Computed values

| compound | space group | method | volume of the unit cell (Z = 4) [Å³] |
|---|---|---|---|
| SrCaMgAs2 | Cmc2_1 | DFT-PBEsol | 517.7 |